Simulation summary

La3B2N4 [Immm] by r2SCAN → total magnetic moment per formula unit 0.00 μB
PdAsSe [P213] by PBEsol → total magnetic moment per formula unit 0.00 μB
AlMg₂O₅Sc [P6₃mc, #186] by PBE → total magnetic moment per formula unit 0.00 μB
AgBiF₆Ni [P-31c, #163] by r2SCAN+U → total magnetic moment per formula unit 0.00 μB
Ba₂Br₄Cs₃Sb [R-3m, #166] by r2SCAN → total magnetic moment per formula unit 0.00 μB
CoNiTa [Imma, #74] by PBE → total magnetic moment per formula unit 0.00 μB
L10 MnNi by PBE (remark: other calculations of this phase find no net moment) → total magnetic moment per formula unit 4.39 μB
Hf6MoZn5 [Cmmm] by r2SCAN → total magnetic moment per formula unit 0.00 μB
Mn₂Si₂Sm [I4/mmm, #139] by LDA (remark: other calculations of this phase find no net moment) → total magnetic moment per formula unit 8.54 μB
STeTi [P-6m2, #187] by r2SCAN+D3(BJ)+SOC → total magnetic moment per formula unit 0.00 μB
2H-BaCoO₃ [P6₃/mmc, #194] by r2SCAN → total magnetic moment per formula unit 1.0 μB
Ba₂BiLuO₆ [R-3, #148] by r2SCANh → total magnetic moment per formula unit 0.00 μB
quartz-type AlAsO₄ by r2SCAN → total magnetic moment per formula unit 0.00 μB
GeO₂Sc₂ [I4/mmm, #139] by r2SCAN → total magnetic moment per formula unit 0.00 μB
F₂Hf₈O₁₅ [P-1, #2] by r2SCAN → total magnetic moment per formula unit 0.00 μB
MgZn2-type Tc₂Tm by r2SCAN (remark: 4f moments left out) → total magnetic moment per formula unit 0.00 μB
D019 Co₃Mo by r2SCAN (remark: other calculations of this phase find no net moment) → total magnetic moment per formula unit 1.51 μB
Mn3CdN [Pm-3m] by MS2 (remark: not the ground state) → total magnetic moment per formula unit 10.08 μB
BaPdSn [P2₁/c, #14] by r2SCAN → total magnetic moment per formula unit 0.00 μB
ScZrCo4Si4 [P4/mmm] by r2SCAN → total magnetic moment per formula unit 0.00 μB
Ge₂RbRh₂ [I4/mmm, #139] by r2SCAN → total magnetic moment per formula unit 0.00 μB
LiCaBr3Cl2 [Pnma] by HSEsol → total magnetic moment per formula unit 0.00 μB
Co₂ScZr [Fm-3m, #225] by HSE06 → total magnetic moment per formula unit 1.14 μB
Na₂OSb₂Ti₂ [I4/mmm, #139] by HSEsol → total magnetic moment per formula unit 0.23 μB